r2SCAN+U predicts that the (111) face of spinel nickel orthogermanate (top layer a half-occupied layer of Ni, then 4 O) has a m_loc of the uppermost Ni sites of 1.53 μ_B.

r2SCAN predicts that the (120) surface of Cu2MnSiSe4 (Pmn21) (ending in CuSe over MnSe and Se) has a m_loc of the uppermost Mn sites of 4.25 μ_B.

r2SCAN gives the (110) face of intermetallic EuSn3 (Pm-3m, no. 221) (top layer a half-occupied layer of Sn, then EuSn) a m_loc of the uppermost Eu sites of 6.87 μ_B.

r2SCAN+U predicts that the (001) face of BaMnB2O5 (P21/c, no. 14) (top layer Mn, then O) has a m_loc of the uppermost Mn sites of 3.81 μ_B.